DFT (r2SCAN) gives BeCd3S4 (space group I-42m, #121) a sum of the elastic compliance constants s11 and s12 at 0 K of 14.5 1/TPa, a compliance coefficient S13 (0 K) of -9.72 1/TPa and a compliance coefficient S33 (0 K) of 24.8 1/TPa.
DFT (r2SCAN) gives Sc4GeTe3 (space group Cmmm, #65) a compliance coefficient S11 (0 K) of 11.0 1/TPa, a compliance coefficient S22 (0 K) of 7.49 1/TPa, a compliance coefficient S33 (0 K) of 10.6 1/TPa, a compliance coefficient S12 (0 K) of -1.28 1/TPa, a compliance coefficient S13 (0 K) of -4.81 1/TPa and a compliance coefficient S23 (0 K) of -1.04 1/TPa.
DFT (r2SCAN) gives Be2CaN2 (space group I4/mcm, #140) a sum of the elastic compliance constants s11 and s12 at 0 K of 1.99 1/TPa, a compliance coefficient S13 (0 K) of -0.34 1/TPa and a compliance coefficient S33 (0 K) of 7.83 1/TPa.
DFT (r2SCAN) gives RhMnAs (space group P-62m, #189) a sum of the elastic compliance constants s11 and s12 at 0 K of 4.10 1/TPa, a compliance coefficient S13 (0 K) of -2.10 1/TPa and a compliance coefficient S33 (0 K) of 7.21 1/TPa.
DFT (r2SCAN) predicts that calcium iridate (space group Cmcm, #63) has a compliance coefficient S11 (0 K) of 2.75 1/TPa, a compliance coefficient S22 (0 K) of 5.75 1/TPa, a compliance coefficient S33 (0 K) of 3.49 1/TPa, a compliance coefficient S12 (0 K) of -1.05 1/TPa, a compliance coefficient S13 (0 K) of -0.19 1/TPa and a compliance coefficient S23 (0 K) of -1.84 1/TPa.